Computed values

AlNb (No. 8)
functional: DFT (r2SCAN)
theoretical VBM–CBM gap: 0.0 eV

NpNa₃O₄ (No. 69)
functional: hybrid DFT (HSE06)
theoretical VBM–CBM gap: 3.2 eV

RhGeF₆ (No. 2)
functional: hybrid DFT (HSE06)
theoretical VBM–CBM gap: 3.3 eV

SrV2TeO8 (C2/m)
functional: hybrid DFT (HSE06)
theoretical VBM–CBM gap: 2.6 eV